Formula; Space group; System; Theory; Remark; Density of states within about 0.2 eV of the Fermi level [states/eV per atom]; Spin polarisation near the Fermi level [%]; Largest spin moment on one atom [μB]; Magnetocrystalline anisotropy (positive for an easy axis) [meV/atom]; Magnetocrystalline anisotropy per volume (positive for an easy axis) [MJ/m³]; Orbital moment of the most magnetic element [μB]
MgRhCo2C; P4/mmm; +1.5% biaxial strain in the (001) plane; LDA; doubtful: the smearing may have much effect on the result; 0.909; -25.28; 0.327; -0.010; -0.138; 0.004